Computed values

With r2SCAN meta-GGA, we obtain for GaYbGe (space group P6_3/mmc) an average interband ε₂ between 800 and 2500 nm of 24. Calculations on cadmium incorporated on the zinc sublattice (Cd_Zn) (next to 4 Te) in ordered Hg0.5Zn0.5Se0.5Te0.5 (space group P-4m2) (site fraction 1/8) with GW (G0W0 from r2SCAN) yield a computed largest eigenvalue gap in the neighborhood of the Fermi level of 0.512 eV and a computed occupied-unoccupied gap of 0.512 eV. Calculations on SnRb2As2 (space group Ibam) with r2SCAN meta-GGA yield a computed band-gap energy of 1.20 eV. With r2SCAN meta-GGA, we obtain for PdZr2Sc (space group I4/mmm) a Sc 3d projected DOS at the Fermi level (states/eV per Sc atom) of 0.93, a Zr 4d projected DOS at the Fermi level (states/eV per Zr atom) of 1.20 and a Pd 4d projected DOS at the Fermi level (states/eV per Pd atom) of 0.19. With r2SCAN+rVV10, we obtain for HgAg2IBr3 (space group Cm) an average volume per atom of 28.2 Å³ per atom. With r2SCAN with HSE06 band edges, we obtain for interstitial O in delafossite CuScO2 (space group R-3m) (in the growth that favours it most) a defect formation energy E^f for a mid-gap Fermi level of 1.07 eV. With r2SCAN meta-GGA, we obtain for Al2MgSe3S (space group Cm) (remark: doubtful) a harmonic mean of the directional hole effective masses of 0.833 m0. With HSE06 hybrid DFT, we obtain for AgCd3C4O12 (space group C2) a computed minimum vertical gap between the valence and conduction bands of 0.51 eV.